Computed values

1. cubic NaSi2 in P4_132, #213: GGA-PBEsol conventional cell volume 258.0 Å³, number of atoms in the cell 12, volume per atom 21.50 Å³
2. cubic MgPt in Pm-3m, #221: r²SCAN conventional cell volume (Z = 1) 30.78 Å³, volume per atom 15.39 Å³
3. SrPH in R3m: PET-OMat-S (machine-learned potential) conventional cell volume (hexagonal axes) 189.4 Å³, number of atoms in the cell 9
4. orthorhombic Ca2Hf2SiCl5 in Immm, #71: GGA-PBEsol conventional cell volume (Z = 2) 444.3 Å³, volume per atom 22.22 Å³
5. cubic SrF2 in Fm-3m: AM05 conventional cell volume (Z = 4) 194.9 Å³
6. ZnCdHg3STe4 in Cm: PET-OMat-S (machine-learned potential) conventional cell volume 1328 Å³, number of formula units Z 4, volume per atom 33.20 Å³
7. tetragonal In4GaAs4Sb in I-4m2, #119: GGA-PBEsol conventional cell volume 565.2 Å³, number of formula units Z 2
8. Sc2CoCuSn2 in P3m1: GGA-PBEsol conventional cell volume (Z = 1) 107.2 Å³
9. NaAlHf2O6 in R3: r²SCAN+rVV10 conventional cell volume (hexagonal axes) 340.8 Å³, number of atoms in the cell 30
10. rock-salt ScAs in Fm-3m: GGA-PBEsol conventional cell volume 158.3 Å³, number of formula units Z 4
11. monoclinic Hf2N2O in P2/c, #13: SevenNet-l3i5+D3(BJ) (machine-learned potential) conventional cell volume 248.1 Å³, number of formula units Z 4
12. orthorhombic HfGeO4 in Cmmm, #65: MACE-MPA-0 (machine-learned potential) conventional cell volume 134.3 Å³, number of atoms in the cell 12
13. Mo4V2C3 in P31m: HSE conventional cell volume (Z = 1) 105.1 Å³, volume per atom 11.68 Å³
14. Sb3S2 in I4/mmm: vdW-DF2 conventional cell volume (Z = 2) 289.7 Å³
15. tetragonal Fe3GeAl2 in P4/mmm, #123: HSE03 (remark: doubtful: the cell isn't fully relaxed) conventional cell volume (6 atoms) 78.05 Å³
16. cubic Fr2NaInCl6 in Fm-3m, #225: HSEsol conventional cell volume (40 atoms) 1180 Å³
17. monoclinic CH7N7O4 in Pc, #7: MACE-MPA-0+D3(BJ) (machine-learned potential) (remark: doubtful: it relaxed to a cell whose proportions differ from the given one's by over 8%) conventional cell volume 366.0 Å³, number of atoms in the cell 38, volume per atom 9.631 Å³
18. monoclinic NiCu5 in C2/m, #12: DFT-LDA conventional cell volume (Z = 2) 130.6 Å³, volume per atom 10.88 Å³
19. tetragonal BaMnPF in P4/nmm, #129: WC conventional cell volume 146.3 Å³, number of formula units Z 2
20. monoclinic BaB2S4 in Cc, #9: GGA-PBE conventional cell volume 621.9 Å³, number of formula units Z 4
21. orthorhombic ReNi5 in Cmmm, #65: GGA-PBEsol conventional cell volume 132.2 Å³, number of formula units Z 2
22. tetragonal KO4Br in I4_1/a, #88: SevenNet-l3i5 (machine-learned potential) conventional cell volume (24 atoms) 422.9 Å³, volume per atom 17.62 Å³
23. CaPdAlSi2 in I-4m2: MS0 conventional cell volume 175.9 Å³, number of atoms in the cell 10
24. orthorhombic Ta2NbAsB2 in Amm2, #38: DFT-LDA conventional cell volume (12 atoms) 166.9 Å³
25. orthorhombic CaNiSi in Pnma, #62: r²SCAN conventional cell volume (12 atoms) 203.3 Å³, volume per atom 16.94 Å³
26. TlYTe2 in R3m: GGA-PBEsol conventional cell volume (hexagonal axes) 399.3 Å³, number of formula units Z 3
27. Zr5NbAu2 in P-4m2: GGA-PBEsol conventional cell volume 157.2 Å³, number of atoms in the cell 8
28. trigonal Ta5C2S4 in P3m1, #156: GGA-PBE conventional cell volume 195.9 Å³, number of atoms in the cell 11, volume per atom 17.81 Å³
29. wurtzite HgSe in P63mc: r²SCAN conventional cell volume (4 atoms) 119.4 Å³
30. orthorhombic BaZnO in Cmcm, #63: r²SCAN conventional cell volume 247.9 Å³, number of atoms in the cell 12
31. trigonal Ta2Nb3VN6 in P3m1, #156: rSCAN conventional cell volume (12 atoms) 125.5 Å³
32. orthorhombic NbWVSi6 in Fmm2, #42: MACE-MPA-0 (machine-learned potential) conventional cell volume (36 atoms) 488.6 Å³